1. Sr2PuBr6 (space group C2/m): r2SCAN+rVV10 b-axis hole effective mass 1.8 m0
2. CaHfIr2 (space group P4/mmm): r²SCAN size of the Hf NMR quadrupolar coupling CQ 220 MHz, highest Hf NQR frequency 47.2 MHz
3. Ba2Sr2BiSbTe (space group I212121): r2SCAN+rVV10 formation energy from the elements -1.48 eV/atom
4. MgAu (100)/Te2SO7 (010) junction: r2SCAN+rVV10 shortest interatomic distance across the interface 1.99 Å, dipole-induced potential shift at the interface -3.11 eV
5. FeNbO3F (space group P21/m): HSE06 calculated minimum direct band gap 2.78 eV
6. Ba2Ac2O4IBr (space group Amm2): HSE06 (remark: doubtful: it includes the strain energy of another functional's geometry) energy relative to the composition-weighted average of BaAcO2I and BaAcO2Br in their I4mm forms 2.290 meV per atom
7. SrScIn2 (space group P4/mmm): r²SCAN volume-normalised absorption cross-section of a small spherical particle in water over 400–700 nm 17 μm²/μm³, volume-normalised absorption cross-section of a small spherical particle in water over 700–1350 nm 6.5 μm²/μm³
8. Zn2GaAsN4 (space group Pmn21), (010) surface: r²SCAN VBM depth below vacuum 5.39 eV
9. CaSc2Pd4Ge4 (space group Immm): r²SCAN size of the Sc NMR quadrupolar coupling CQ 4.96 MHz, highest Sc NQR frequency 0.953 MHz, electric field gradient Vzz at Pd -3.58 ×10²¹ V/m², Pd-site field-gradient asymmetry parameter 0.06, size of the Pd NMR quadrupolar coupling CQ 57.1 MHz, highest Pd NQR frequency 17.1 MHz
10. Ag2Au2Sb (space group P4/mbm): r²SCAN calculated SOC-corrected band gap 0.00 eV
11. RbFeCrF6 (space group C2): r2SCAN+U formation energy from the elements -2.90 eV/atom
12. ZnGe2O5 (space group C2/c): evGW0@PBEsol calculated energy band gap 4.37 eV
13. Ce3CdAlS7 (space group P63): r²SCAN compression modulus 47 GPa
14. Ca8Sb5Br (space group I-4): r2SCAN+rVV10 volume per atom 29.9 Å^3/atom
15. Hf4SiC2S (space group P-6m2): r²SCAN ⟨q_Bader⟩(Hf) 1.79 e, ⟨q_Bader⟩(Si) -1.23 e, ⟨q_Bader⟩(C) -2.24 e, ⟨q_Bader⟩(S) -1.42 e
16. Cu3Au-type CrPt3: WC D(E) averaged from about 0.2 eV below to about 0.2 eV above EF 1.200 states/eV per atom, average band velocity magnitude at EF 3.189 10⁵ m/s, spin polarization ratio near the Fermi energy 56.22 %, largest single-site spin moment (m_max) 2.554 μB [measured: ordered moment = 2.22 μB (for Cr, 300 K, ordered alloy)]